crystal  symmetry  theory  result
β-PtTi  -  r2SCAN  cell volume (Z = 1) 31.58 Å³
Li₂NbO₆Ta  R3  PBE  cell volume V (hexagonal axes) 345.0 Å³; number of formula units Z 3
Hf₃OTa  Pm3̄m  PET-OMat-S (machine-learned potential)  cell volume (5 atoms) 87.68 Å³; volume per atom 17.54 Å³
AuIn2Sb2  P-3m1  PBE  volume of the conventional unit cell (10 atoms) 257.7 Å³
MoS₂Te₂Ti  P3m1  rVV10  cell volume V (6 atoms) 138.0 Å³
HgCdPd4Te12  P-1  r²SCAN+rVV10  volume of the conventional unit cell 466.0 Å³; number of formula units Z 1; volume per atom 25.89 Å³
C₁₀H₉Cl₂N₃O₅  P1̄  r²SCAN+rVV10  unit-cell volume (58 atoms) 578.3 Å³
AlGa₃In₂N₆  P3m1  PBEsol  unit-cell volume 150.4 Å³; number of formula units Z 1
Ca₂SrTe₃  Immm  r²SCAN+rVV10  volume of the unit cell (12 atoms) 404.0 Å³
CuTi₃  Pm3̄m  vdW-DF-cx  unit cell volume (4 atoms) 60.51 Å³; volume per atom 15.13 Å³
As₄Au₃Ba₂Mg  P4̄m2  r2SCAN  unit cell volume 234.8 Å³; number of atoms in the cell 10
MoO₆Y₂  I4̄2m  TM  cell volume (18 atoms) 255.4 Å³
wurtzite cadmium(II) telluride  -  Stillinger-Weber (force field)  unit-cell volume 137.7 Å³; number of formula units Z 2
F₆HgMn  C2/m  r²SCAN+D3(BJ)  unit cell volume (Z = 2) 197.5 Å³
N₂O₇Si  P1  r²SCAN+rVV10  volume of the unit cell 1013 Å³; number of formula units Z 8
Au₄GeSb₃  Pm3̄m  PBEsol  unit cell volume 174.7 Å³; number of atoms in the cell 8
AuGeP  Cc  r²SCAN+rVV10  volume of the conventional unit cell (Z = 4) 236.2 Å³; volume per atom 19.68 Å³
CHfNZr  R3m  PET-OMat-S (machine-learned potential)  volume of the unit cell (hexagonal axes) 297.6 Å³; number of atoms in the cell 24
Ir₂Pb₃  P3̄m1  optB88-vdW  unit cell volume (5 atoms) 119.4 Å³
CrN₇Ti₅Zr  R3m  PBEsol  cell volume (hexagonal axes) 399.5 Å³; number of atoms in the cell 42
Fe₂IrRu  Fm3̄m  r2SCAN  volume of the unit cell (16 atoms) 210.9 Å³
WMoSe4  P-6m2  rev-vdW-DF2  unit cell volume 123.4 Å³; number of formula units Z 1
As₆GdS₃₆Sb₁₇  Pm  r²SCAN+rVV10  unit cell volume 1432 Å³; number of atoms in the cell 60
Ag6VCl8  Fm-3m  r²SCAN+rVV10  unit cell volume (Z = 4) 1311 Å³